[PET-OMat-S (machine-learned potential)] TiSi4C5 (#44): volume of the unit cell = 221.3 Å³, number of atoms in the cell = 20, volume per atom = 11.07 Å³
[DFT (LDA)] SnPbMg2Te4 (#25): volume of the unit cell = 228.6 Å³, number of atoms in the cell = 8
[PET-OMat-S (machine-learned potential)] K2TaCl6 (potassium hexachlorotantalate(IV)) (#225): volume of the unit cell (36 atoms) = 1035 Å³
[OFR2] GaAl4Sb5 (Cm): volume of the unit cell = 578.7 Å³, number of formula units Z = 2
[DFT-r2SCAN] Cs2K2Na4TeSe3 (Pm): volume of the unit cell = 397.8 Å³, number of formula units Z = 1
[r2SCAN+D3(BJ)] ZnGa2SnO6 (P-3m1): volume of the unit cell (Z = 1) = 115.7 Å³, volume per atom = 11.57 Å³
[rSCAN] ZrSi (zirconium monosilicide) (#221): volume of the unit cell (2 atoms) = 36.30 Å³, volume per atom = 18.15 Å³
[r2SCAN-L] AlWO4 (#65): volume of the unit cell (12 atoms) = 119.8 Å³, volume per atom = 9.983 Å³
[MACE-MPA-0 (machine-learned potential)] SnGeSeTe (Cc): volume of the unit cell = 462.5 Å³, number of formula units Z = 4
[DFT-r2SCAN] Al3PtFeMn (#139) (remark: doubtful): volume of the unit cell (Z = 4) = 325.3 Å³
[DFT-PBEsol] InZr3Hf2 (#187): volume of the unit cell = 133.3 Å³, number of atoms in the cell = 6
[DFT-r2SCAN] NaRb5O2Te (#123): volume of the unit cell = 321.2 Å³, number of atoms in the cell = 9
[AM05] HfRe (Pm-3m): volume of the unit cell (2 atoms) = 33.97 Å³
[DFT-r2SCAN] Al4Ga3AgCa2 (#115): volume of the unit cell = 199.6 Å³, number of formula units Z = 1
[DFT (LDA)] Co6ZrSi4Ge2 (#156): volume of the unit cell = 152.8 Å³, number of atoms in the cell = 13, volume per atom = 11.75 Å³
[SevenNet-l3i5 (machine-learned potential)] Pb3Se2Te (#71): volume of the unit cell = 381.9 Å³, number of formula units Z = 2, volume per atom = 31.82 Å³
[DFT-PBEsol] MnK2I3Cl3 (#42): volume of the unit cell (36 atoms) = 1122 Å³
[DFT-r2SCAN] CdP3 (#59): volume of the unit cell = 169.8 Å³, number of atoms in the cell = 8
[DFT-r2SCAN] LaTiPd2 (P4/mmm): volume of the unit cell = 78.19 Å³, number of atoms in the cell = 4, volume per atom = 19.55 Å³
[vdW-DF-cx] Li2NaP (#225): volume of the unit cell (16 atoms) = 250.8 Å³, volume per atom = 15.68 Å³
[PET-OMat-S (machine-learned potential)] Hg3CdTe4 (#115): volume of the unit cell = 295.1 Å³, number of formula units Z = 1
[DFT-HSE06] HgCu2SiSe3S (#8): volume of the unit cell (Z = 2) = 350.9 Å³
[rigid-ion Morse (force field)] Li2CaGeO4 (lithium calcium germanate) (#121): volume of the unit cell = 176.6 Å³, number of atoms in the cell = 16
[DFT-r2SCAN] TiSiO4 (titanium orthosilicate) (#186): volume of the unit cell = 245.5 Å³, number of atoms in the cell = 12, volume per atom = 20.46 Å³
[PBE+U] CsCoP3O9 (P1): volume of the unit cell = 236.9 Å³, number of atoms in the cell = 14
[MACE-MPA-0+D3(BJ) (machine-learned potential)] HfZr3O8 (Pm): volume of the unit cell = 145.1 Å³, number of formula units Z = 1
[r2SCANh] ZnCd3Mg8S12 (#1): volume of the unit cell = 551.0 Å³, number of formula units Z = 1
[vdW-DF-cx] AlCl3 (aluminium trichloride) (#12): volume of the unit cell = 361.0 Å³, number of atoms in the cell = 16
[r2SCAN+rVV10] MgCaSe2 (#227): volume of the unit cell (64 atoms) = 1469 Å³, volume per atom = 22.95 Å³
[r2SCAN+rVV10] C24H34Cl4N2O4Ti (#2): volume of the unit cell = 667.9 Å³, number of formula units Z = 1, volume per atom = 9.680 Å³
[DFT-PBE] orthorhombic lithium superoxide: volume of the unit cell (6 atoms) = 53.45 Å³, volume per atom = 8.908 Å³
[MACE-MPA-0 (machine-learned potential)] Al2InAg3Se6 (#122): volume of the unit cell = 1276 Å³, number of formula units Z = 4